Simulation summary

Formula & Space group & System & Theory & Remark & Result & experimental value \\
\hline
Th3La2 & R-3m, No. 166 & (10-17) surface plane & r²SCAN+rVV10 & - & surface formation energy 1.11 J/m^2 & - \\
BeCd4Se5 & I-4, No. 82 & (210) surface plane, Se-terminated, with Cd4BeSe3 beneath & r²SCAN+rVV10 & - & outward displacement of the outermost Se atoms relative to the slab centre 0.11 Å & - \\
Ag2Ni & C2/m, No. 12 & under an applied pressure of 16 GPa & EAM (force field) & - & average volume per atom 13.8 Å³/atom & - \\
tetragonal BaO2 & I4/mmm, No. 139 & (105) surface plane, terminated by a half-occupied layer of BaO2, with BaO2 beneath & r²SCAN & - & offset of occupied surface levels above the VB edge 0.12 eV; mean of the two principal surface stresses (tension positive) 0.2 N/m & - \\
zircon-type VEuO4 & - & - & B3LYP & - & calculated minimum vertical gap between the valence and conduction bands 3.26 eV & - \\
Ni2In-type SrF2 & P63/mmc & - & HSE06 & - & calculated minimum vertical gap between the valence and conduction bands 8.29 eV; calculated Eg (with SOC) 8.29 eV & - \\
GaAs(100) [F-43m] on AlInP2(001) [P-4m2] [zincblende (100)], lattice match 4 & - & - & HSE06 & not checked against measurements & valence-band edge of GaAs above that of AlInP2 0.68 eV; conduction-band edge of GaAs above that of AlInP2 -0.17 eV & the interface of GaAs with In0.5Al0.5P: valence band offset = 0.62 eV (GaAs's edge is the higher), conduction band offset = 0.31 eV (In0.5Al0.5P's edge is the higher) \\
Cu2MnO5 & P-1 & - & r²SCAN+U shifted to the HSE06 gap & - & principal refractive index at 589 nm (36° from a) 1.84; refractive index n for 589 nm light polarised at 39° to the c axis 2.75; index of refraction at 40° to the b-axis for a wavelength of 589 nm 3.39 & - \\